Simulation summary

With r²SCAN, we obtain for Fe3B2 (Cmmm, no. 65) a volume per atom of 9.0 Å^3/atom.
With r²SCAN, we obtain for Na4NdPu3S8 (R-3m) a me* in the ab plane of 5.9 m_0.
Calculations on CoAu7 (I4/mmm) (on the lattice of CoPd7) with PBEsol+DMFT yield a calculated bandgap energy of 0.00 eV.
Calculations on Sr4Te3S (Pm-3m, no. 221) (-1% uniaxial strain along [001]) with DFT-LDA yield an elastic strain energy of 1.250 meV/atom and an axial stress under uniaxial loading (tensile positive) of -1.068 GPa.
With r²SCAN, we obtain for SnMgAg2S4 (I-4, no. 82) a cV(298 K) of 0.375 kJ/(kg K).
With r²SCAN, we obtain for Nb2C (P-3m1, no. 164) a maximum phonon energy of 80 meV.
Calculations on a Ni_Hf center in Hf2CN4 (P-3m1, no. 164) with r2SCAN with HSE06 band edges yield a no. of unpaired e⁻ (charge +2) of 0.00, a no. of unpaired e⁻ (charge +1) of 1, a no. of unpaired e⁻ (charge 0) of 2, a no. of unpaired e⁻ (charge -2) of 2, a no. of unpaired e⁻ (charge -3) of 1 and a no. of unpaired e⁻ (charge -4) of 0.00.
With TASK, we obtain for ScAlO3 (P21/m) (remark: doubtful) a directionally averaged hole effective mass (harmonic mean) of 2.377 m_0.
Calculations on SrPrTc2O5N (I222) with r²SCAN yield a density of 6.96 g/cm³ and an energy above the lowest-energy combination of other phases of 43 meV/atom.
Calculations on GaTi2 (Cmcm, no. 63) with r²SCAN yield a logarithmic volume derivative of the magnetic moment of 2.72 and a bulk modulus (K) of 114 GPa.
Calculations on Pu2LaTl3S6 (C2/m, no. 12) with r2SCAN+rVV10 yield a hull distance of 4 meV/atom, a cohesive energy of 4.69 eV atom⁻¹ and a density of 7.19 g/cm³.
With a dielectric-dependent hybrid+SOC, we obtain for the interface of PbTiO3 with LaAl0.5Sc0.5O3, pseudomorphic on PbTiO3(001) a valence band lineup (first layer measured from the second layer) of 1.122 eV, a calculated bandgap of the first layer of 2.467 eV and a calculated bandgap of the second layer of 6.365 eV.